Computed values

When Na2Ti6O13 (C2/m) is calculated with HSE06, the calculated band gap Eg is 4.67 eV. Experiment gives Na2Ti6O13 (C2/m) a band gap of 3.5 eV (powder).

We ran r2SCAN+rVV10 on CsNi₃Ge₃ (P3̄m1) (remark: the magnetic order is undecided) and found that its magnetic moment is 0.02 μB per atom.

We ran vdW-DF3-opt1 on Hf₃Ru₄Ge₄ (Immm) (with the lattice vectors of Hf₃Ni₄Ge₄) and found that its electronic density of states near the Fermi level (within about 0.4 eV) is 0.557 states/eV per atom.

When Ti₄IrZn (P4/mmm) is calculated with r2SCAN, the density of states at the Fermi energy including spin-orbit interaction is 0.62 per eV per atom and the cohesion energy calculated with SO coupling is 4.89 eV atom⁻¹.

When electrons in cubic calcium metatantalate is calculated with HSE06+SOC, the maximum PF/τ at 300 K is 11 ×10¹⁰ W/(m K² s), the maximum PF/τ at 600 K is 37 ×10¹⁰ W/(m K² s) and the maximum PF/τ at 900 K is 71 ×10¹⁰ W/(m K² s).

We ran r2SCAN with HSE06 band edges on interstitial H in BiCdS2Br (C2/m) (in the growth that favours it most) (remark: further charges may be stable) and found that its formation energy for EF in the middle of the band gap is 1.01 eV.

When CsTe₂O₆ (R3̄m) is calculated with r2SCAN, the mean polar LO phonon energy is 49 meV.

When AuCdSb (F-43m) is calculated with r2SCAN, the number of electrons in occupied 5p states per Sb atom is 3.9 and the antimony 5p band centre (filled states only, Fermi level at zero) is -3.49 eV.

When Hf₃ZrCN₃ (Pm3̄m) is calculated with PET-OMat-S (machine-learned potential), the lowest ω_opt(Γ) (< 0 if imaginary) is 146.9 cm-1.

When KAgOsBr6 (P312) is calculated with r2SCAN+rVV10, the separation of the two highest valence bands in the VBM spin channel is 0.22 eV.

When In3AsSe3 (Cm) (at 300 K) is calculated with r2SCAN+rVV10, the v_median of heat carriers along the axis of smallest κ is 0.99 km/s and the τ_median of heat carriers along the axis of smallest κ is 20 ps.

We ran r2SCAN on Ti₂Cr (I4/mmm) and found that its average volume of titanium atoms by Bader partitioning is 14.5 Å^3 and its average volume of chromium atoms by Bader partitioning is 20.3 Å^3.

When LiTl₂CuSe₄ (I4̄) is calculated with r2SCAN+rVV10 (remark: may be too low, without LO-TO splitting), the max. phonon frequency is 377 cm-1.

When W2AlGaS8 (Cm) (+2.25% shear strain between [010] and [100]) is calculated with HSE06, the calculated band gap Eg is 0.48 eV.

When ZnIn₂SeS₃ (P1) (absolute temperature 600 K) is calculated with r2SCAN+rVV10, the phonon frequency below which 50% of the heat is carried for a grain size of 100 nm is 42 cm-1 and the phonon frequency below which 90% of the heat is carried for a grain size of 100 nm is 79 cm-1.

We ran r2SCAN on Hf4C3N (R-3m) and found that its width of the hyperbolic region is 0.00 eV and its avg. Im ε_inter for λ from 800 to 2500 nm is 14.

When InGa₃Bi₄S₄ (P1) is calculated with MACE-MPA-0 (machine-learned potential) (remark: doubtful: it includes the strain energy of another functional's geometry), the mixing enthalpy with respect to C2/m InBiS and C2/m GaBiS is 1.048 meV atom⁻¹.

When La₂Ti₂O₅Se₂ (C2/m) is calculated with HSE06, the calculated band gap Eg is 1.66 eV.

We ran PBEsol on CaNiZnAl₂ (I4mm) (with the lattice vectors of SrNiZnAl₂) and found that its average distance from each atom to its closest neighbor is 2.565 Å and its average Ca-site bond length (16 nearest neighbors) is 3.307 Å.

When AgHS (Aem2) (+1.5% biaxial strain in the (100) plane) is calculated with r2SCAN+D3(BJ), the lowest ω_opt(Γ) (< 0 if imaginary) is 47.23 cm-1.

When ZrCr₃ (R3̄m) is calculated with r2SCAN, the ΔHf is 0.23 eV atom⁻¹.

When Sn on the Sb site (Sn_Sb) (site 2 of 4) in GaAl₇As₄Sb₄ (R3m) (1-in-12 replacement) is calculated with r2SCAN+SOC (remark: doubtful: it includes the strain energy of another functional's geometry), the energy of substitution is 0.92 eV.

We ran r2SCAN on NiCu₃Ru₅ (Imm2) (biaxial ε∥ = +1%, (001) plane) and found that its longest Ru bond length in the first coordination shell is 2.723 Å and its out-of-plane strain normal to (001) is -0.838 %.

We ran r2SCAN on europium hydride chloride (P4/nmm) and found that its number of electrons in occupied 5d states per Eu atom is 1.1, its occupied Eu 5d band center relative to the valence band maximum is -4.89 eV, its number of electrons in occupied 4f states per Eu atom is 7.0, its occupied Eu 4f band center relative to the valence band maximum is -0.11 eV, its number of electrons in occupied 1s states per H atom is 1.2 and its occupied H 1s band center relative to the valence band maximum is -4.03 eV.

We ran r2SCAN on CuAu3GaAl (P21/m) and found that its absorption cross section per particle volume (C_abs/V) for a small sphere immersed in water, 400 to 700 nm is 14 μm²/μm³ and its absorption cross section per particle volume (C_abs/V) for a small sphere immersed in water, 700 to 1350 nm is 2.9 μm²/μm³.

When Mg2Ge3O8 (C2/m) is calculated with HSE06, the bulk modulus K at the HSE06 level is 162 GPa, the elastic shear modulus μ at the HSE06 level is 68 GPa and the E (HSE06) is 178.6 GPa.

We ran PBEsol on GaAlSSe₂ (Cc) (biaxial ε∥ = -4.5%, (001) plane) and found that its ΔE vs. the undeformed cell is 29.51 meV atom⁻¹ and its average in-plane stress (tensile positive) is -5.130 GPa.

We ran MS2 on Cs₂HI (P4/mbm) and found that its effective mass of electrons is 0.70 m_0.

When the Sc₃CoCu₂(010) surface (Cmmm) (slab thickness = 13.4 Å) is calculated with HSE06, the electron work function is 3.64 eV.

We ran r2SCAN on K2NiF4-type potassium tetrafluorocobaltate(II) (I4/mmm) and found that its magnetic moment is 0.00 μB per atom.

When Tl₂ZnF₄ (I4/mmm) is calculated with PET-MAD-S 1.6 (machine-learned potential), the lowest ω_opt(Γ) (< 0 if imaginary) is 36.44 cm-1.

We ran r2SCAN+rVV10 on Zn₃SnSb₃ (R3̄) and found that its absorption cross section per particle volume (C_abs/V) for a small sphere immersed in water, 400 to 700 nm is 10 μm²/μm³ and its absorption cross section per particle volume (C_abs/V) for a small sphere immersed in water, 700 to 1350 nm is 4.8 μm²/μm³.